First-principles data

According to r2SCAN+rVV10, orthorhombic TiSCl (Pmmn) has a volume of the unit cell (Z = 2) of 119.2 Å³.

At the DFT-PBEsol level, rhombohedral RbAuF6 (R-3m) shows a volume of the unit cell (hexagonal axes) of 399.2 Å³, a number of atoms in the cell of 24 and a volume per atom of 16.63 Å³.

At the DFT-PBEsol level, cubic MoP (Fm-3m) shows a volume of the unit cell (8 atoms) of 118.0 Å³.

According to PBE+D3, trigonal CaGaSiH (P3m1) has a volume of the unit cell of 67.45 Å³, a number of formula units Z of 1 and a volume per atom of 16.86 Å³.

According to hybrid DFT (HSE06), monoclinic Li2Mg2AlGaO6 (C2) has a volume of the unit cell of 205.0 Å³ and a number of formula units Z of 2.

According to MACE-MPA-0 (machine-learned potential), tetragonal CoGa2 (P4/mmm) has a volume of the unit cell of 44.34 Å³ and a number of atoms in the cell of 3.

According to DFT (LDA), hexagonal CdS (P6_3mc) has a volume of the unit cell of 189.3 Å³ and a number of atoms in the cell of 8.

At the PET-OMAD-S (machine-learned potential) level, orthorhombic TlAlNP (Pmc2_1) shows a volume of the unit cell of 144.2 Å³ and a number of atoms in the cell of 8.

At the PET-OMat-S (machine-learned potential) level, monoclinic Co2P2O7 (C2/m) shows a volume of the unit cell (22 atoms) of 243.7 Å³.

According to DFT-PBE, rhombohedral LuAlO3 (R3m) has a volume of the unit cell (hexagonal axes, Z = 3) of 175.3 Å³.

According to DFT-PBEsol, tetragonal TiNbFe4Sn2 (P4/mmm) has a volume of the unit cell (8 atoms) of 109.4 Å³.

According to B3PW91, trigonal Mg2PbS3 (P-3m1) has a volume of the unit cell (6 atoms) of 123.3 Å³.

According to DFT (r2SCAN), trigonal Ba3Hf2TiO9 (P-3m1) has a volume of the unit cell (15 atoms) of 208.8 Å³.

At the DFT (r2SCAN) level, orthorhombic BaNiP2 (Cmcm) shows a volume of the unit cell of 397.0 Å³ and a number of formula units Z of 4.

At the DFT (r2SCAN) level, tetragonal CaFeN (P4_2/mmc) shows a volume of the unit cell (6 atoms) of 93.78 Å³ and a volume per atom of 15.63 Å³.

At the WC level, tetragonal LaScAs (P4/nmm) shows a volume of the unit cell of 145.7 Å³ and a number of formula units Z of 2.